Computed values

Calculations on CuBaSb in P63/mmc, No. 194 with r2SCAN+rVV10 yield a per-axis rms displacement of Ba atoms from equilibrium at 298 K of 0.100 Å, a per-axis rms displacement of Cu atoms from equilibrium at 298 K of 0.108 Å and a per-axis rms displacement of Sb atoms from equilibrium at 298 K of 0.092 Å. With DFT (r2SCAN), we obtain for GaPdCsF6 in P312, No. 149 a modulus of the gallium nuclear quadrupole coupling e²Qq/h of 2.64 MHz, a highest zero-field quadrupole resonance frequency of the Ga nuclei of 1.32 MHz, a V_zz(F) of -8.25 ×10²¹ V/m² and an EFG asymmetry parameter η at the F site of 0.89. With DFT (r2SCAN), we obtain for trigonal V6C5 a V–C nearest-neighbor distance of 1.91 Å. With HSEsol, we obtain for zinc-blende MgTe a magnetic moment of 0.00 μB/atom. Calculations on Tm2ErNa3S6 in C2/m, No. 12 with r2SCAN shifted to the HSE06 gap yield a static refractive index n(0) of 2.20, a high-frequency dielectric constant of 4.86, a real refractive index (589 nm) of 2.30, a Δn (long-wavelength limit) of 0.110, a birefringence value (Δn) at λ = 589 nm of 0.135 and an Abbe number of 17. With DFT (r2SCAN), we obtain for BaHfS3 in R-3c an energy above the convex hull of 7 meV atom⁻¹, a cohesive energy per atom of 5.59 eV per atom, a ρ_calc of 5.54 g cm⁻³ and a formation energy with SOC of -2.132 eV per atom. With DFT (r2SCAN), we obtain for PtNiSr in P-6m2, No. 187 a volume per atom of 21.6 Å^3/atom. Calculations on Ca2AgAl in P4/mmm with DFT (r2SCAN) yield an unscreened plasma energy of the conduction electrons of 5.72 eV, a smallest eigenvalue of the unscreened plasma frequency tensor of 5.51 eV, a lowest-energy plasmon of 10.65 eV, a localised surface plasmon Q factor (−ε_1/ε_2) for 633 nm light of 0.22, a percentage of solar radiation absorbed by an opaque slab of 35 % and a visible light transmission (VLT) through a 10 nm film of 41 %. With hybrid DFT (HSE06), we obtain for MgY2BaO5 in Immm, No. 71 a calculated band-gap energy of 4.49 eV. With r2SCAN+rVV10, we obtain for IrTaS4 in Pmn21, No. 31 an energy above the convex hull of 0.0 meV atom⁻¹, a cohesive energy per atom of 5.63 eV per atom, a ρ_calc of 7.17 g cm⁻³ and a formation energy with SOC of -0.922 eV per atom. Calculations on CoTa3B7 in Cmcm, No. 63 with DFT (r2SCAN) yield a nearest-neighbour spacing d(B–B) of 1.69 Å, a Co–B nearest-neighbor distance of 2.14 Å and a Ta–B nearest-neighbor distance of 2.37 Å. Calculations on SrZnSnP2O8 in P-1, No. 2 with DFT (r2SCAN) yield an elastic tensor component C45 of 4.5 GPa, an elastic tensor component C46 of -3.0 GPa and an elastic tensor component C56 of -8.7 GPa. With DFT (r2SCAN), we obtain for GaPtSc in Pnma, No. 62 a bulk modulus of 135 GPa. Calculations on Ca3Cu2NiP4O16 in P21, No. 4 with r2SCAN+U yield a formation energy from the elements of -2.55 eV per atom. With DFT (r2SCAN), we obtain for GaMoTiC in P-3m1, No. 164 an elastic tensor component C11 of 327 GPa, an elastic tensor component C12 of 84.7 GPa, an elastic tensor component C13 of 118 GPa, an elastic tensor component C33 of 307 GPa, an elastic tensor component C44 of 139 GPa and an elastic tensor component C14 of 0.8 GPa. With DFT (r2SCAN), we obtain for IrNiCoV in Pmmm, No. 47 an imaginary part of the interband dielectric function at 0.5 eV of 46, an imaginary part of the interband dielectric function at 0.75 eV of 49, an imaginary part of the interband dielectric function at 1 eV of 53, an imaginary part of the interband dielectric function at 1.25 eV of 53, an imaginary part of the interband dielectric function at 1.5 eV of 62 and an imaginary part of the interband dielectric function at 2 eV of 51. With HSE06 + SOC, we obtain for Sc2Te3 in C2/m, No. 12 an undoped electrical conductivity over relaxation time along the best-conducting direction at 300 K of 0.022 ×10¹⁸ per Ω m s, an undoped electrical conductivity over relaxation time along the best-conducting direction at 600 K of 0.59 ×10¹⁸ per Ω m s, an undoped electrical conductivity over relaxation time along the best-conducting direction at 900 K of 2.2 ×10¹⁸ per Ω m s, an undoped conductivity-to-relaxation-time ratio in the second most conductive principal direction at 300 K of 0.022 ×10¹⁸ per Ω m s, an undoped conductivity-to-relaxation-time ratio in the second most conductive principal direction at 600 K of 0.58 ×10¹⁸ per Ω m s and an undoped conductivity-to-relaxation-time ratio in the second most conductive principal direction at 900 K of 2.2 ×10¹⁸ per Ω m s. Calculations on holes in BaSrAs6 in Cm with HSE06 + SOC yield a S at carrier concentration 1e+18 cm⁻³ and T = 900 K of -3 uV/K, a S at carrier concentration 1e+19 cm⁻³ and T = 900 K of 13 uV/K and a S at carrier concentration 1e+20 cm⁻³ and T = 900 K of 110 uV/K. Calculations on tetragonal NbO5P with DFT (r2SCAN) yield a self-trapping energy of the electron polaron of 0.63 eV, a self-trapped electron level depth of 1.46 eV and a Nb-centered electron polaron level depth of 1.46 eV. With DFT (r2SCAN), we obtain for Cu3CaSi2 in C2/m, No. 12 a ħω_p of 4.73 eV, a root-mean-square Fermi velocity of 5.77 ×10⁵ m/s, a ρλ of 13.4 ×10⁻¹⁶ Ω m², a lowest plasma frequency ω_p of 3.66 eV, a maximum plasma energy ħω_p of 6.00 eV and a ρλ along the most favorable axis of 8.75 ×10⁻¹⁶ Ω m². Calculations on Pd8Se7S in P1, No. 1 with DFT (r2SCAN) yield a ρ_calc of 7.565 g cm⁻³, an avg. NN distance r_NN of 2.418 Å, an a of 6.728 Å, a lattice parameter b of 6.771 Å, a c of 6.920 Å and an average nearest-neighbor distance around Se (CN = 4) of 2.461 Å. Calculations on GaCaSb in Cmcm, No. 63 with hybrid DFT (HSE06) yield a calculated SOC-corrected band gap of 0.00 eV. Calculations on InRhTm in P-62m, No. 189 with DFT (r2SCAN) yield a bulk modulus of 112 GPa. Calculations on Am2Pd3AuSi4 in P-4m2 with DFT (r2SCAN) yield an absolute local spin moment on Am including SOC of 6.10 μB.